Simulation summary

[HSE06] Na2PuSe6Sn3 in C2/m, monoclinic (remark: HSE06 closes the semilocal gap, though in our runs on magnetic salts it nearly always widened so narrow a gap, so its electrons may have settled in another state): theoretical band gap = 0.00 eV
[r²SCAN + SOC] Bi2BrIrS4 in C2/m, monoclinic: valence spin splitting = 0.00 meV, valence spin splitting coefficient α = 0.00 eV Å, conduction spin splitting = 0.00 meV, conduction spin splitting coefficient α = 0.00 eV Å
[r²SCAN] GeLa2Si2 in C2/m, monoclinic: mean Bader basin volume (La) = 23.9 Å³, mean Bader basin volume (Ge) = 24.0 Å³, mean Bader basin volume (Si) = 24.6 Å³
[r²SCAN] AgBiIn4S8 in R3m, at 300 K: lattice thermal conductivity within one 100 nm grain (a) = 1.0 W/(m K), lattice thermal conductivity within one 100 nm grain (b) = 1.0 W/(m K), lattice thermal conductivity within one 100 nm grain (c) = 1.2 W/(m K)
[LDA+U] NpOSe in P4/nmm, tetragonal: largest spin moment on one atom = 2.884 μB
[r²SCAN+rVV10] Cr4ScW in F-43m, cubic, neutral Cr vacancy defect (Vac_Cr), 24-atom cell, from the pure elements: formation energy = 3.16 eV
[r²SCAN] PdS3SrZr in P2_1/m, monoclinic: colour CIELAB (L*) = 61, colour CIELAB (a*) = -2, colour CIELAB (b*) = -2, colour CIELAB (C*) = 3
[the RPA on formation and cohesion (on r²SCAN's orbitals)] Si3Ti2Zr3 in P6_3/mcm, hexagonal: cohesive energy by the RPA = 5.90 eV per atom